Calculated properties

1. Ca2ZrO4 (space group Pbam): r²SCAN hole effective mass along [010] 2.2 m_e, effective mass of holes in the c direction 3.2 m_e, hole eff. mass (a direction) 4.9 m_e
2. Cs2CdTiS4 (space group Fddd): r²SCAN+rVV10 hole eff. mass (a direction) 0.90 m_e, effective mass of holes in the c direction 2.0 m_e, hole effective mass along [010] 6.5 m_e
3. Cs2CuBr4 (space group P4/mmm): r²SCAN+rVV10 valence-band hole effective mass within the ab plane 4.2 m_e
4. YScSi4CN6 (space group P63mc): r²SCAN valence-band hole effective mass within the ab plane 0.54 m_e, effective mass of holes in the c direction 4.0 m_e
5. Ca$_2$N$_2$Se (space group No. 2): r²SCAN effective hole mass 14° away from the [10$\bar{1}$] direction 1.3 m_e, effective hole mass 21° away from the [1$\bar{1}$1] direction 1.7 m_e, effective mass of holes at 19° to the b-axis 5.4 m_e
6. LiAgHgCl4 (space group Imma): r²SCAN effective mass of holes in the c direction 2.5 m_e, hole eff. mass (a direction) 3.1 m_e, hole effective mass along [010] 3.4 m_e
7. AgBrF$_3$Rb$_2$ (space group No. 38): r²SCAN hole eff. mass (a direction) 0.56 m_e, effective mass of holes in the c direction 38 m_e
8. AgBr$_6$Ta (space group No. 12): r²SCAN+rVV10 hole effective mass along [101] 0.50 m_e, hole effective mass along [010] 1.7 m_e, effective hole mass 2° away from the [10$\bar{1}$] direction 12 m_e
9. Cs$_2$NaSe$_2$ (space group No. 12): r²SCAN+rVV10 hole effective mass m$_h$* at 4° from [100] 1.6 m_e, hole effective mass along [010] 7.5 m_e, m* of holes at 4° from the normal to (001) 23 m_e
10. PbRb$_2$S$_4$U (space group No. 10): r²SCAN+rVV10 hole effective mass along [010] 0.88 m_e
11. MnNaS$_3$Ti (space group No. 2): r²SCAN effective mass of holes at 13° to the b-axis 3.6 m_e, hole effective mass at 7° from the c axis 5.8 m_e
12. CdS$_3$Zn$_2$ (space group No. 9): r²SCAN m* of holes at 24° from the normal to (001) 0.73 m_e, hole effective mass m$_h$* at 24° from [100] 0.85 m_e, hole effective mass along [010] 1.0 m_e
13. Al$_4$MnSe$_8$Zn (space group No. 5): r²SCAN hole effective mass along [010] 3.9 m_e, effective hole mass 10° away from the [10$\bar{1}$] direction 4.1 m_e, effective hole mass 10° away from the [101] direction 7.9 m_e
14. ScSe2Br2 (space group P-1): r²SCAN+rVV10 hole effective mass at 5° from the c axis 2.1 m_e, hole effective mass m$_h$* at 13° from [100] 9.8 m_e, effective hole mass at 10 degrees from the direction perpendicular to the a–c plane 24 m_e
15. CsI$_6$LaLi$_2$ (space group No. 148): r²SCAN+rVV10 valence-band hole effective mass within the ab plane 1.6 m_e
16. C$_{16}$H$_{13}$NO$_4$ (space group No. 2): r²SCAN+rVV10 effective hole mass 11° away from the [1$\bar{1}$$\bar{1}$] direction 3.4 m_e, effective hole mass 15° away from the [01$\bar{1}$] direction 19 m_e, effective hole mass 25° away from the [101] direction 48 m_e
17. BaHfN$_4$W (space group No. 11): r²SCAN hole effective mass along [010] 0.57 m_e, effective hole mass 15° away from the [10$\bar{1}$] direction 8.2 m_e, hole effective mass along [101] 45 m_e
18. RbK2TiBr6 (space group P1): r²SCAN+U+rVV10 hole mass 16° off the bc-plane normal 9.1 m_e, effective hole mass 16° away from the [01$\bar{1}$] direction 18 m_e, hole effective mass along [011] 43 m_e
19. Bi$_2$Cl$_9$CsTl$_2$ (space group No. 164): r²SCAN+rVV10 valence-band hole effective mass within the ab plane 2.3 m_e, effective mass of holes in the c direction 0.48 m_e
20. Li3LuBr6 (space group C2/c): r²SCAN+rVV10 out-of-plane hole effective mass (⊥ ab) 1.1 m_e, hole effective mass along [010] 3.2 m_e, hole eff. mass (a direction) 3.4 m_e
21. Cr$_3$GaMn$_2$Se$_8$ (space group No. 166): r²SCAN valence-band hole effective mass within the ab plane 0.93 m_e, effective mass of holes in the c direction 10 m_e
22. CsSbO3 (space group R-3): r²SCAN valence-band hole effective mass within the ab plane 6.0 m_e, effective mass of holes in the c direction 26 m_e
23. PaCl$_5$ (protactinium(V) chloride) (space group No. 15): r²SCAN+rVV10 hole effective mass at 4° from the c axis 2.7 m_e, hole effective mass along [010] 4.5 m_e, hole mass 4° off the bc-plane normal 17 m_e
24. Tl2SnAs2S6 (space group P-3): r²SCAN+rVV10 valence-band hole effective mass within the ab plane 1.3 m_e, effective mass of holes in the c direction 2.0 m_e
25. SrTaO$_2$N (strontium tantalum oxynitride) (space group No. 9): r²SCAN hole eff. mass (a direction) 0.65 m_e, hole effective mass along [010] 0.69 m_e
26. Pu$_2$ScSe$_6$Tl$_3$ (space group No. 12): r²SCAN+rVV10 hole effective mass along [010] 31 m_e
27. tetradymite (Bi2Te2S) (space group R-3m): r²SCAN+rVV10 valence-band hole effective mass within the ab plane 0.28 m_e, effective mass of holes in the c direction 0.28 m_e
28. BaKO$_4$Pu (space group No. 107): r²SCAN valence-band hole effective mass within the ab plane 3.0 m_e, effective mass of holes in the c direction 27 m_e
29. Tl2RuBr2Cl4 (space group C2/m): r²SCAN+rVV10 hole effective mass m$_h$* at 4° from [100] 1.7 m_e, hole effective mass along [010] 2.2 m_e, m* of holes at 4° from the normal to (001) 21 m_e
30. Ca5SnBr12 (space group C2/m): r²SCAN+rVV10 hole effective mass m$_h$* at 7° from [100] 4.0 m_e, hole effective mass along [010] 4.0 m_e, m* of holes at 7° from the normal to (001) 12 m_e
31. FeNb$_2$O$_6$ (ferrous niobate) (space group No. 136): r²SCAN+U effective mass of holes in the c direction 9.2 m_e
32. C5H5N5O2 (space group P-1): r²SCAN+rVV10 effective mass of holes at 6° to the b-axis 5.2 m_e, hole mass 2° off the bc-plane normal 17 m_e, hole effective mass at 6° from the c axis 32 m_e